PET-OMat-S (machine-learned potential) predicts that B4P2AsSb (space group P-4m2) has a lowest optical phonon at the zone centre (negative if imaginary) of 127.2 cm⁻¹.

r²SCAN+rVV10 gives C₂₃H₂₄Cl₂CoN₅O₂P (space group P1, triclinic) an electrons per atom (filled shells, Cl 3p) of 5.7 and a band centre from the valence band top (filled shells, Cl 3p) of -2.19 eV.

DFT (r2SCAN) predicts that Sr₂ScNbO₆ (space group Fm3̄m, cubic) has a volume of 13.3 Å³/atom.

DFT (r2SCAN) gives Li₂ZnGeO₄ (space group Pc, monoclinic) a bulk modulus of 91 GPa.

DFT (r2SCAN) predicts that stannite Cu₂ZnGeSe₄ has a field gradient Vzz (Cu) of -1.43 ×10²¹ V/m², a field gradient's asymmetry (Cu) of 0.00, a quadrupole coupling size (Cu) of 7.59 MHz, a highest NQR line (Cu) of 3.79 MHz, a field gradient Vzz (Zn) of 1.55 ×10²¹ V/m² and a field gradient's asymmetry (Zn) of 0.00.

DFT (r2SCAN) predicts that a dilute Pd solute in Sr3Al2Ge2 (space group Immm) (remark: it replaces Al; with a chemical potential of -0.41 eV for the replaced atom) has a heat of solution from its element of -0.76 eV.

r²SCAN-L predicts that PtGeTe (space group Pca21) (remark: doubtful: it includes the strain energy of another functional's geometry) has a formation energy of -0.44 eV/atom.

DFT (PBEsol) gives BaMgO2 (space group P4/nmm) a static dielectric constant of 22.0.

DFT (r2SCAN) gives RbK₃Ru₂O₈ (space group P3̄m1, trigonal) an electron mass (in the ab plane) of 5.2 m_e and an electron mass (along c) of 11 m_e.

DFT (r2SCAN) gives LaYBi2 (space group R-3m) (+0.5% biaxial strain in the (10-10) plane) a lowest optical phonon at the zone centre (negative if imaginary) of 81.43 cm⁻¹.

r²SCAN+rVV10 predicts that a-Ge₂₅As₁₇Se₄₄Te₁₄ (remark: a learned potential made the glass; this method failed its lab check; its conductivities tend to be low) has a Allen-Feldman thermal conductivity (100 K) of 0.131 W/(m K), a Allen-Feldman thermal conductivity (150 K) of 0.138 W/(m K), a Allen-Feldman thermal conductivity (200 K) of 0.142 W/(m K), a Allen-Feldman thermal conductivity (250 K) of 0.143 W/(m K), a Allen-Feldman thermal conductivity (400 K) of 0.145 W/(m K) and a Allen-Feldman thermal conductivity (500 K) of 0.146 W/(m K).

B3LYP predicts that CaSmAlTiO₆ (space group Pc, monoclinic) has a volume of 11.0 Å³/atom.

DFT (LDA) gives RuIrNi₃Al₅ (space group P4mm, tetragonal) a computed band gap of 0.00 eV.

DFT (r2SCAN) gives WOsB₄ (space group Pmmn, orthorhombic) a density of 12.55 g/cm³, an energy above competing phases of 7 meV/atom, a cohesive energy of 7.16 eV/atom and a states at Fermi level of 0.17 per eV per atom.

r²SCAN+SOC gives WH (space group P63/mmc) (remark: The undoped crystal's own electrons and holes change the coefficient by 10 μV/K or more up to 10²¹ per cm³ at 300 K, up to 10²¹ at 600 K and up to 10²¹ at 900 K, and the second set's often at heavier doping and lower temperature too. Those values hang on the overlap, and on giving electrons and holes the same relaxation time. r2SCAN can close a real gap) a undoped Seebeck coefficient (300 K) of 0 μV/K, a undoped Seebeck coefficient (600 K) of 2 μV/K and a undoped Seebeck coefficient (900 K) of 3 μV/K.

DFT (r2SCAN) predicts that Ca₃GaO (space group Pm3̄m, cubic) has a formation energy of -1.52 eV/atom.

DFT (r2SCAN) predicts that TaWMo2 (space group Imm2) has a states at the Fermi level per eV per atom of its element (Ta 5d) of 0.30, a states at the Fermi level per eV per atom of its element (W 5d) of 0.32 and a states at the Fermi level per eV per atom of its element (Mo 4d) of 0.32.

hybrid DFT (HSE06) gives La₂OSeF₂ (space group R3̄m, rhombohedral) (at p = 8 GPa) a computed smallest direct gap of 4.227 eV.

r²SCAN+rVV10 predicts that K₃H(CO₃) (space group R3̄c, rhombohedral) has a hole self-trapping energy of 0.35 eV and a depth of the self-trapped hole's level of 1.09 eV.

DFT (LDA) gives Zn₂Pb₂SnSe₅ (space group I4/mmm, tetragonal) (at p = 4 GPa) a density of states within about 0.2 eV of the Fermi level of 0.109 states/eV per atom.

SG4 predicts that LuScIn₄S₈ (space group C2/m, monoclinic) has a density of states within about 0.4 eV of the Fermi level of 0.375 states/eV per atom and an energy of mixing from ScIn2S4 and LuIn2S4 in the Imma structure of 1.404 meV/atom.

DFT (r2SCAN) predicts that Ba2Pt4InGa3 (space group P-4m2) has a permittivity at 633 nm (ε1) of -10 and a permittivity at 633 nm (ε2) of 15.

SevenNet-l3i5 (machine-learned potential) predicts that Sr₄As₂O (space group I4mm, tetragonal) has a volume of 28.2 Å³/atom.

AM05 predicts that ordered Mg₀.₅Hg₀.₅O (space group C2/c, monoclinic) has a hole mass (harmonic mean over directions) of 1.127 m_e, a shear modulus (Hill average) of 34.73 GPa, a Young's modulus (Hill average) of 92.53 GPa, a Poisson's ratio (Hill average) of 0.332, a longitudinal speed of sound in a polycrystal of 4.104 km/s and a transverse speed of sound in a polycrystal of 2.058 km/s.

r²SCAN+rVV10 predicts that ordered BaBr₁.₅Cl₀.₅ (space group P4̄m2, tetragonal) has a mean Bader basin volume (Ba) of 27.4 Å³, a mean Bader basin volume (Br) of 39.3 Å³ and a mean Bader basin volume (Cl) of 34.9 Å³.

DFT (r2SCAN) predicts that Pd2AuGa2 (space group P4/mbm) has a states at the Fermi level per eV per atom of its element (Pd 4d) of 0.21, a states at the Fermi level per eV per atom of its element (Au 5d) of 0.066, a states at the Fermi level per eV per atom of its element (Ga 4s) of 0.054 and a states at the Fermi level per eV per atom of its element (Ga 4p) of 0.33.

DFT (PBEsol) predicts that CuIn₄Sb₄S (space group R3m, rhombohedral) has a lowest optical phonon at the zone centre (negative if imaginary) of -87.13 cm⁻¹.

r²SCAN with HSE06 band edges gives Na on top of CdZnTe₂ (001) (remark: this method failed a lab check: a barrier's change between two contacts on one III–V crystal; this method failed a lab check: a barrier's change between two nitrides or other such compounds on Si or Ge) an electron barrier of 0.07 eV and a hole barrier of 1.41 eV.

DFT (r2SCAN) gives Pt₂Zn₄GaAl (space group P6̄m2, hexagonal) a field gradient Vzz (Ga) of 16.4 ×10²¹ V/m², a field gradient's asymmetry (Ga) of 0.00, a quadrupole coupling size (Ga) of 67.7 MHz, a highest NQR line (Ga) of 33.9 MHz, a field gradient Vzz (Al) of 5.96 ×10²¹ V/m² and a field gradient's asymmetry (Al) of 0.00.

r²SCAN+rVV10 gives P6322 Ni3N(11-21) on Pnma InSbS3(001) a shortest distance across of 2.11 Å and an interface dipole of 0.351 eV.

r²SCAN+rVV10 with HSE06 band edges predicts that Alᵢ in ordered In₀.₅Al₀.₅Sb (space group P4̄m2, tetragonal) (growth conditions giving the lowest defect formation energy) (remark: further charges may be stable) has a formation energy with Fermi level in mid gap of 2.35 eV.

r²SCAN+SOC predicts that free holes in RbAsF₆ (space group R3̄, rhombohedral) (remark: The holes are so heavy that they may hop rather than move in bands, which the calculation assumes) has a highest power factor over relaxation time (300 K) of 6.1 ×10¹⁰ W/(m K² s), a highest power factor over relaxation time (600 K) of 6.4 ×10¹⁰ W/(m K² s) and a highest power factor over relaxation time (900 K) of 5.7 ×10¹⁰ W/(m K² s).